Computed values

With r2SCAN, we obtain for Sr4Zn2GaSi5 (space group P-6m2) a position of the reflectivity dip of 560 nm and a reflectivity at the dip wavelength of 33 %.

With r2SCAN, we obtain for Ba2Pd3Ga4Sn (space group #115) a position of the reflectivity dip of 740 nm and a reflectivity at the dip wavelength of 61 %.

Calculations on Ca2Ni3PdP4 (space group #115) with r2SCAN yield a position of the reflectivity dip of 410 nm and a reflectivity at the dip wavelength of 31 %.

Calculations on ScPd2 (space group #12) with r2SCAN yield a position of the reflectivity dip of 420 nm and a reflectivity at the dip wavelength of 46 %.